Simulation summary

Within r2SCAN+rVV10, zinc-blende CuCl [F-43m] is found to have a net moment per formula unit of 0.00 μB. Within r2SCAN+rVV10, Ba4NiI3 [P2/c] is found to have a magnetic moment of 0.00 μB/formula unit. K2EuP4O12 [I-4, tetragonal] was studied in r2SCAN, where its net moment per formula unit equals 7.00 μB. Within PBEsol, hexagonal Zr<sub>2</sub>Ni<sub>3</sub>Ga [P6<sub>3</sub>/mmc] is found to have a total spin moment of 0.00 μB/formula unit. Within r2SCAN, cubic Mo<sub>3</sub>Al<sub>2</sub>C [P4<sub>1</sub>32] is found to have a magnetic moment per formula unit of 0.00 μB. Within r2SCAN+rVV10, monoclinic K<sub>4</sub>SiO<sub>4</sub> [P2<sub>1</sub>/c] is found to have a magnetic moment of 0.00 μB/formula unit. Within r2SCAN, NbMoMn4 [F-43m] is found to have a total spin moment per formula unit of 0.00 μB. Within r2SCAN, triclinic PdB [P1] is found to have a magnetic moment of 0.00 μB/formula unit. Within r2SCAN, triclinic Ni<sub>2</sub>Rh<sub>3</sub>Pt<sub>8</sub> [P-1] is found to have a total spin moment of 6.8 μB per formula unit. zinc-blende CdTe [F-43m] was studied in r2SCANh, where its magnetic moment equals 0.00 μB per formula unit. Cu2HgSiTe3Se [Cm] was studied in r2SCAN+rVV10, where its net moment per formula unit equals 0.00 μB. trigonal HfVSn<sub>2</sub>S<sub>8</sub> [P3m1] was studied in LDA (remark: doubtful: the smearing may have much effect on the result; another spin order may be lower), where its total spin moment equals 1.03 μB per formula unit. Within r2SCAN, rhombohedral LaMoS<sub>3</sub> [R-3] is found to have a total magnetic moment per formula unit of 0.00 μ_B. Within HSE06, cubic KMgBr<sub>3</sub> [Pm-3m] is found to have a total magnetic moment of 0.00 μB/formula unit. rhombohedral BaC<sub>2</sub> [R-3m] was studied in r2SCAN (remark: the magnetic order is undecided), where its magnetic moment equals 0.16 μB per formula unit. Within r2SCAN+rVV10, orthorhombic ZrTiN<sub>2</sub>Cl<sub>2</sub> [Pmm2] is found to have a magnetic moment of 0.00 μB per formula unit. Within r2SCAN, Lu2V2O7 [C2/m] (remark: the magnetic order is undecided) is found to have a magnetic moment of 2.00 μB/formula unit. demicheleite-(I) (BiSI) was studied in r2SCAN+rVV10, where its total magnetic moment per formula unit equals 0.00 μ_B. ScFe6Ge6 [P6/mmm] was studied in r2SCAN, where its total magnetic moment equals 0.00 μB per formula unit. Within r2SCAN, rhombohedral GdYIr<sub>3</sub>Ga [R3m] (remark: the magnetic order is undecided) is found to have a total spin moment per formula unit of 7.1 μB. CrRh4 [I4/m] was studied in BLYP, where its total magnetic moment equals 1.50 μB per formula unit. orthorhombic Fe<sub>12</sub>Ga<sub>3</sub>Ge [Imm2] was studied in r2SCAN (remark: another spin order may be lower), where its total spin moment equals 28.92 μB/formula unit. orthorhombic CrAlSe<sub>3</sub> [Cmc2<sub>1</sub>] was studied in r2SCAN, where its magnetic moment per formula unit equals 3.0 μB. Ti3IrCo2 [P4/mmm] was studied in PBEsol, where its magnetic moment per formula unit equals 1.44 μB.